Calculated properties

* Zr2GaC in P63/mmc, dilute H solute: r²SCAN E_sol(H_C) 1.24 eV, ΔH_sol(H on C site) at saturation 2.19 eV, relaxation volume of H on the C site -1.4 Å³